Calculated properties

* FeMgLi2H6 (space group P-3m1): r²SCAN unit cell volume 94.10 Å³, number of atoms in the cell 10
* Mo3N (space group P6322): TM unit cell volume 105.0 Å³, number of atoms in the cell 8
* BiNiLa (space group F-43m): MACE-MPA-0 (machine-learned potential) conventional cell volume (Z = 4) 304.1 Å³
* SnHf2S5Se (space group P3m1): PET-OMat-S+D3(BJ) (machine-learned potential) unit cell volume 201.0 Å³, number of atoms in the cell 9, volume per atom 22.34 Å³
* Nb4WC5 (space group R-3m): MACE-MPA-0 (machine-learned potential) conventional cell volume (hexagonal axes, 30 atoms) 336.3 Å³
* CaTiCl5 (space group C2/c): GGA-PBEsol cell volume 728.4 Å³, number of atoms in the cell 28, volume per atom 26.01 Å³
* Si2H2Cl4 (space group P21/c): HSE06+D3(BJ) conventional cell volume (Z = 2) 365.4 Å³, volume per atom 22.84 Å³
* IrSr6O (space group P-31m): r²SCAN conventional cell volume (Z = 1) 322.1 Å³
* FeYS3 (space group Pm-3m): GGA-PBEsol unit-cell volume (Z = 1) 88.85 Å³
* Ir9FeV2 (space group P4/mmm): r²SCAN unit cell volume 166.0 Å³, number of formula units Z 1, volume per atom 13.83 Å³
* perite (BiPbO2Cl): revPBE+D3 unit cell volume 390.2 Å³, number of atoms in the cell 20
* rhombohedral TaBiBa2O6: CHGNet 0.3.0 (machine-learned potential) cell volume V (hexagonal axes) 488.9 Å³, number of atoms in the cell 30